formula & space group & theory & second-order elastic constant C$_{11}$ [GPa] & second-order elastic constant C$_{12}$ [GPa] & second-order elastic constant C$_{13}$ [GPa] & second-order elastic constant C$_{33}$ [GPa] & second-order elastic constant C$_{44}$ [GPa] \\
\hline
hexagonal Sb$_{3}$Sc$_{10}$Sn$_{3}$ & P-62m & DFT-r2SCAN & 157 & 59.3 & 36.7 & 135 & 51.0 \\